With r²SCAN+D3(BJ)-ATM, we obtain for CuV₂F₁₂ (copper vanadium fluoride) (No. 2) a total magnetization of 1.00 μB per formula unit. Calculations on Mo₂Ti₂CN₃ (No. 156) with WC (remark: doubtful; another spin order may be lower) yield a total magnetization of 0.96 μB per formula unit. Calculations on intermetallic Ru₃Co (No. 44) with DFT (PBEsol) (remark: another spin order may be lower) yield a total magnetization of 0.68 μB per formula unit. With DFT (r2SCAN), we obtain for Nb2Ni3Cu (P63/mmc) a total magnetization of 2.66 μB per formula unit.